Simulation summary

* chernovite (yttrium arsenate): PBEsol, quasi-harmonic to first order mean linear thermal expansivity at 300 K calculated with the PBEsol functional 3.8 ppm/K, average linear thermal expansion coefficient from 300 to 1000 K calculated with PBEsol 5.0 ppm/K, thermodynamic Gruneisen parameter γ<sub>th</sub> from PBEsol at T = 300 K 0.63, α<sub>V</sub> B<sub>T</sub> (300 K, PBEsol) 1.48 MPa/K